DFT results

## Fe₂Cr₂O₉ (space group C2/m)
r2SCAN+U+rVV10 results
magnetic moment per formula unit: 0.00 μB

## Na₂PtO₃ (space group C2/c)
PBE results
magnetic moment per formula unit: 0.00 μB

## Cu2ZnGeTe2S2 (space group C2)
r²SCAN results
magnetic moment per formula unit: 0.00 μB

## V2PdN (space group Pmmn)
r²SCAN results
magnetic moment per formula unit: 0.00 μB

## antifluorite dipotassium monoxide (space group Fm-3m)
r2SCAN+U results
magnetic moment per formula unit: 0.00 μB

## K₂PuAs₂O₆ (space group C2/m)
r²SCAN results
magnetic moment per formula unit: 4.00 μB

## Fe₈BeB₁₅ (space group P1)
r²SCAN results
remark: the magnetic order is undecided
magnetic moment per formula unit: 0.79 μB

## LiCa3RuO6 (space group R-3c)
r²SCAN results
magnetic moment per formula unit: 0.00 μB

## Sr3La2Co4FeO15 (space group R3m)
r²SCAN results
magnetic moment per formula unit: 12.02 μB

## α-phosphorus(V) nitride (space group C2/c)
r²SCAN results
magnetic moment per formula unit: 0.00 μB

## MnFeAl (space group I4mm)
LDA results
magnetic moment per formula unit: 0.00 μB

## CeAc(BO3)2 (space group C2/c)
r2SCAN+U results
magnetic moment per formula unit: 1.0 μB

## FeB₂O₄ (space group P-1)
r2SCAN+U results
magnetic moment per formula unit: 0.00 μB

## V₂Ti₂O₇ (space group C2/m)
r2SCAN+D3(BJ)-ATM results
remark: other calculations of this phase find no net moment
magnetic moment per formula unit: 4.00 μB

## LiMg2TcN4 (space group I-42m)
r²SCAN results
magnetic moment per formula unit: 0.00 μB

## CdFe₂Sb₂P₆O₂₄ (space group R-3)
LDA results
remark: another spin order may be lower
magnetic moment per formula unit: 10.00 μB

## Ba₈Mn₈O₂₁ (space group C2)
r²SCAN results
magnetic moment per formula unit: 0.00 μB

## DyPdCd (space group P-62m)
PBE results
remark: 4f moments left out
magnetic moment per formula unit: 0.00 μB

## Cs5Ca10Br2Cl2F21 (space group C2)
PBEsol results
magnetic moment per formula unit: 0.00 μB

## MnGe₂ (space group I4/mcm)
r²SCAN results
remark: other calculations of this phase find no net moment
magnetic moment per formula unit: 2.15 μB

## NaH2F3 (space group P-1)
r2SCAN+rVV10 results
magnetic moment per formula unit: 0.00 μB

## Ca₂NiIr₃Ge₄ (space group P-4m2)
r²SCAN results
magnetic moment per formula unit: 0.48 μB

## PrAl2Si2 (space group P-3m1)
PBEsol+SOC results
remark: other calculations of this phase find no net moment
magnetic moment per formula unit: 2.31 μB

## Li2MgSn (space group F-43m)
PBE results
magnetic moment per formula unit: 0.00 μB